Task: estimate the r2SCAN meta-GGA result for Na₃WO₃N [#31].
Answer: r2SCAN gap without the coupling 3.83 eV

Q: What does r2SCAN meta-GGA give for Sr₂BiGaO₅ [#36]?
A: The r2SCAN gap without the coupling is 2.41 eV.

Task: estimate the r2SCAN meta-GGA result for α-rubidium oxalate.
Answer: r2SCAN gap without the coupling 4.78 eV

Task: estimate the r2SCAN meta-GGA result for magnesium bromide chloride (MgBrCl) [#12].
Answer: r2SCAN gap without the coupling 5.62 eV

Task: estimate the r2SCAN meta-GGA result for C₂H₇N₄NaO₂ [#62].
Answer: r2SCAN gap without the coupling 5.32 eV

Task: estimate the r2SCAN meta-GGA result for C9H10N4O2 [P-1].
Answer: r2SCAN gap without the coupling 2.30 eV

Q: What does r2SCAN meta-GGA give for Li₂Ba₃Si₂ [#57]?
A: The r2SCAN gap without the coupling is 0.36 eV.

Task: estimate the r2SCAN meta-GGA result for RbIn₄I₅ [#87].
Answer: r2SCAN gap without the coupling 1.87 eV

Task: estimate the r2SCAN meta-GGA result for SbI3Br2Cl6 [P-1].
Answer: r2SCAN gap without the coupling 1.32 eV

Q: What does r2SCAN meta-GGA give for tin diselenide (SnSe₂) [#72]?
A: The r2SCAN gap without the coupling is 1.57 eV.
In the lab, SnSe2 (phase not stated) shows a band gap of 1.0 eV (indirect, bulk).

Q: What does r2SCAN meta-GGA give for C₁₀H₁₆Cl₅Cu₃N₄Se₂ [#15]?
A: The r2SCAN gap without the coupling is 0.73 eV.

Task: estimate the r2SCAN meta-GGA result for C₁₄H₁₂MnNO₃ [#2].
Answer: r2SCAN gap without the coupling 2.96 eV